DFT results

Be8 Bi1 Ge8 P15 (P1), (0 0 1) facet by r²SCAN => surface energy 0.8 J/m²
Cu1 Fe1 Ta4 (P4/mcc), (0 0 1) facet by r²SCAN => surface energy 2.7 J/m²
Pd6Au5In (Immm), (001) surface, 6.2 Å film by HSE (remark: doubtful: it includes the strain energy of another functional's geometry) => surface energy 1.2 J/m²
B1 Ba1 S3 (P2_1/c), (1 1 0) facet by r²SCAN => surface energy 0.3 J/m²
Ge1 In1 La2 (Amm2), (0 1 0) facet, t_film = 6.9 Å by MACE-MPA-0 (machine-learned potential) (remark: doubtful: the cell's symmetry or starting geometry may have kept it from a lower structure) => surface energy 0.9 J/m²
As1 Au1 Ca1 (P6_3mc), (11-20) facet, t_film = 8.8 Å by HSE (remark: doubtful: it includes the strain energy of another functional's geometry) => surface energy 0.8 J/m²
Al1 B6 Ba7 O18 (R-3), (3-2-12) facet, terminated by 2 O (out of 3 O), with O (out of 3 O) and B beneath by r²SCAN => surface energy 0.6 J/m²
Ca1 Mg1 S4 Sn1 (Pnma), (0 1 0) facet by r2SCAN+rVV10 => surface energy 0.7 J/m²